{"formula": "SbAs₃Se₈", "sg": "Cm, No. 8", "xc": "LDA", "electron effective mass m* [m_e]": 0.29}
{"formula": "NpPbLi₂Br₈", "sg": "P-1, No. 2", "xc": "r²SCAN+rVV10", "electron effective mass m* [m_e]": 19.00}
{"formula": "Al₂Ca₃Se₆", "sg": "R3, No. 146", "xc": "LDA", "electron effective mass m* [m_e]": 0.26}
{"formula": "alpha-zirconium sulfate", "xc": "r²SCAN+rVV10, without spin-orbit coupling, over all directions", "electron effective mass m* [m_e]": 1.83}